First-principles data

CdGaPS (space group R3m), cadmium vacancy (V_Cd)
functional: r²SCAN with HSE06 band edges
remark: further charges may be stable
number of singly occupied orbitals in the +1 charge state: 1
number of singly occupied orbitals in the -1 charge state: 1
number of singly occupied orbitals in the -2 charge state: 0.00

BaS3 (space group P-42_1m), nitrogen-for-sulfur substitution (N_S), Wyckoff 4e, x = 0.18, y = 0.68, z = 0.48
functional: r²SCAN+rVV10 with HSE06 band edges
number of singly occupied orbitals in the +1 charge state: 0.00
number of singly occupied orbitals in the 0 charge state: 1
number of singly occupied orbitals in the -1 charge state: 0.00